DFT results

GdNpRu2 (P4/mmm, tetragonal) was studied in r²SCAN, where its electrons per atom (filled shells, Np 5f) equals 4.0, its band centre from the Fermi level (filled shells, Np 5f) equals -1.21 eV, its electrons per atom (filled shells, Ru 4d) equals 7.2 and its band centre from the Fermi level (filled shells, Ru 4d) equals -2.30 eV.
La$_2$RhCuZn$_4$ (Amm2, #38) was studied in r²SCAN, where its electrons per atom (filled shells, Cu 3d) equals 9.7, its band centre from the Fermi level (filled shells, Cu 3d) equals -3.48 eV, its electrons per atom (filled shells, Zn 3d) equals 10 and its band centre from the Fermi level (filled shells, Zn 3d) equals -7.27 eV.